Computed values

Cu₂CdGeTe₃S (#8) was studied in r²SCAN+rVV10 with the gap of HSE06, with independent particles, where its film's extinction coefficient k at 365 nm equals 1.17 and its film's refractive index n at 365 nm equals 3.30. Within r²SCAN, with independent particles, YZr₃N₄ (#166) is found to have a film's extinction coefficient k at 365 nm of 0.44 and a film's refractive index n at 365 nm of 1.72. Within r²SCAN+U with the gap of HSE06, with independent particles, CaLaFeMoO6 (Pc) is found to have a film's extinction coefficient k at 365 nm of 0.21 and a film's refractive index n at 365 nm of 2.45. Within r²SCAN with the gap of HSE06, with independent particles, BiCoTeO6 (P-31c) is found to have a film's extinction coefficient k at 365 nm of 0.05 and a film's refractive index n at 365 nm of 2.56. CsBa₂Pd₂Si₁₅ (#119) was studied in r²SCAN, with independent particles, where its film's extinction coefficient k at 365 nm equals 2.72 and its film's refractive index n at 365 nm equals 3.64.